- CuC2N2S2 (P-1): vdW-DF-C09 (remark: doubtful: it includes the strain energy of another functional's geometry) formation energy 0.3 eV per atom
- Sn7Ge6Si (R3m): DFT-r2SCAN formation energy 0.1 eV per atom
- CuCsS6 (P-1): BEEF-vdW formation energy -0.3 eV per atom
- Ta2NbGa2 (P4/mbm): optB88-vdW (remark: doubtful: it includes the strain energy of another functional's geometry) formation energy -0.3 eV per atom